formula, space group, method, result
NiPtAl, Pnma, PET-OMat-S (machine-learned potential), cell volume 159.8 Å³; number of atoms in the cell 12; volume per atom 13.32 Å³
Re3MoO12, P4/mmm, vdW-DF-C09, cell volume (16 atoms) 212.9 Å³; volume per atom 13.31 Å³
Tb2CrGa6Ge2, P4/mmm, GGA-PBE, cell volume 210.6 Å³; number of formula units Z 1
LiF, I4/mmm, LDA, cell volume (Z = 4) 75.42 Å³
ordered Ge0.25Sn0.375Si0.375, R3m, GGA-PBE, cell volume (hexagonal axes) 650.8 Å³; number of atoms in the cell 24
Li2CuCl3, P-3m1, GGA-PBEsol, cell volume (6 atoms) 96.09 Å³
Al5Si, Cmmm, r²SCAN, cell volume (Z = 2) 186.0 Å³; volume per atom 15.50 Å³
IrCoRhAl4, Amm2, GGA-PBEsol, cell volume 196.6 Å³; number of formula units Z 2
Li2ZrMoO6, R3, GGA-PBE, "cell volume (hexagonal axes, 30 atoms) 331.3 Å³"
ScPt3B, Pm-3m, SCAN, cell volume 73.52 Å³; number of formula units Z 1; volume per atom 14.70 Å³
LaZrTaO6, P-31c, MACE-MPA-0 (machine-learned potential), cell volume 266.3 Å³; number of atoms in the cell 18; volume per atom 14.79 Å³
Na4F, R-3m, r²SCAN, "cell volume (hexagonal axes, 30 atoms) 771.3 Å³"